Computed values

With r2SCAN+U, we obtain for La₃Cr₂CmV₂O₁₂ (Pmm2) a minimum chromium–oxygen bond distance d_min of 1.96 angstrom, a minimum vanadium–oxygen bond distance d_min of 1.96 angstrom, a minimum lanthanum–oxygen bond distance d_min of 2.47 angstrom and a Cm–O nearest-neighbor distance of 2.48 angstrom.
With r²SCAN, we obtain for HfNi₅Sb (P4/mmm) a Drude plasma energy ħΩ_p of 2.30 eV, a root-mean-square Fermi velocity of 2.40 ×10⁵ m/s, a product of resistivity and mean free path of 25.6 ×10⁻¹⁶ Ω m², a smallest principal plasma frequency of 1.98 eV, a maximum plasma frequency of 2.45 eV and a resistivity scaling figure of merit ρλ for the best axis of 22.4 ×10⁻¹⁶ Ω m².